Task: estimate the r²SCAN result for orthorhombic O12P2WZr2.
Answer: P-site Vzz 0.40 ×10²¹ V/m² and EFG asymmetry parameter η at the P site 0.88

Task: estimate the r²SCAN result for BaK2O8S2 (R-3m).
Answer: number of 2p electrons per oxygen atom in filled states 5.0 and O 2p-band center vs. VBM (occupied states) -2.42 eV